1. BiMg3LiTe2 [Pmn21, #31], light: sun, lifetime: 1, gap: HSE06, bands: semilocal: a photovoltaic cell's simulation (drift-diffusion, with HSE06's gap and AMSET on r²SCAN's bands) solar cell efficiency 12.3 %, open-circuit photovoltage under sunlight 0.56 V, Jsc/Pin under sunlight 310 mA/W, fill factor under solar illumination 70 %